DFT results

VS5 (C2/c) was studied in r²SCAN+rVV10, where its interlayer sliding barrier equals 2.88 meV Å⁻² and its interlayer slip barrier (harder-to-shear interface if there are two) equals 2.88 meV Å⁻².